Compound & Symmetry & Case & Theory & Frequency below which heat is carried (50%) [cm-1] & Frequency below which heat is carried (90%) [cm-1] \\
\hline
half-Heusler YAuSn & F-43m & at 300 K & DFT (r2SCAN) & 37 & 110 \\
CoAl$_3$O$_6$ & R3 & at 300 K & r²SCAN+U & 146 & 303 \\